DFT results

zinc-blende AlP (F-43m) by PET-OMat-S (machine-learned potential) -> unit-cell volume 167.1 Å³, number of atoms in the cell 8, volume per atom 20.89 Å³
NaLuTe2 (No. 164) by r²SCAN -> unit-cell volume (Z = 1) 123.5 Å³
PbSnTe2 (No. 166) by CHGNet 0.3.0 (machine-learned potential) -> unit-cell volume (hexagonal axes, 12 atoms) 409.6 Å³
In5NAs4 (No. 119) by vdW-DF -> unit-cell volume (Z = 2) 561.3 Å³
CrB-type NiB by r²SCAN -> unit-cell volume 63.19 Å³, number of atoms in the cell 8
ScNi (No. 221) by LDA -> unit-cell volume (2 atoms) 29.22 Å³
HfZrSSe3 (No. 1) by r2SCAN+D3(BJ) -> unit-cell volume (6 atoms) 148.4 Å³
Ce3In (No. 221) by SevenNet-l3i5 (machine-learned potential) -> unit-cell volume 112.3 Å³, number of formula units Z 1, volume per atom 28.08 Å³
K5Sr2P3 (No. 69) by GGA-PBE -> unit-cell volume (Z = 4) 1373 Å³
SmAgTe2 (P21/c) by r2SCAN+rVV10 -> unit-cell volume 454.9 Å³, number of atoms in the cell 16
Zr6Se3S (No. 38) by HSE06+D3(BJ) -> unit-cell volume 391.7 Å³, number of formula units Z 2
Li4ZnF7 (No. 8) by r²SCAN -> unit-cell volume 238.3 Å³, number of formula units Z 2
C3H10HgI3N (No. 14) by r2SCAN+rVV10 -> unit-cell volume (Z = 4) 1174 Å³
CdZn4S2Te3 (Cm) by GGA-PBEsol -> unit-cell volume 504.2 Å³, number of atoms in the cell 20
Sc2In2Y3N7 (No. 160) by GGA-PBEsol -> unit-cell volume (hexagonal axes, Z = 3) 540.9 Å³
MgCd2Zn3S6 (No. 156) by GGA-PBEsol -> unit-cell volume 258.4 Å³, number of atoms in the cell 12
Cs2LiCl3 (Cmcm) by r2SCAN+rVV10 -> unit-cell volume (24 atoms) 735.6 Å³
CsKMg2H2F4 (Pmmm) by r2SCAN+rVV10 -> unit-cell volume 136.4 Å³, number of atoms in the cell 10
zinc-blende GaP by r2SCAN+D3 -> unit-cell volume (Z = 4) 159.9 Å³
BaPbSe2 (No. 194) by SG4 -> unit-cell volume 251.1 Å³, number of formula units Z 2
Ag4Sn2Se5 (R-3m) by r2SCAN+rVV10 -> unit-cell volume (hexagonal axes) 818.4 Å³, number of formula units Z 3
Ba2SiN2Cl2 (No. 12) by LDA -> unit-cell volume (14 atoms) 336.9 Å³
ordered HgSe0.2Te0.8 (No. 82) by Stillinger-Weber (force field) -> unit-cell volume 650.3 Å³, number of atoms in the cell 20
ordered In0.5Ga0.5Se (No. 160) by LDA -> unit-cell volume (hexagonal axes, 12 atoms) 304.1 Å³, volume per atom 25.34 Å³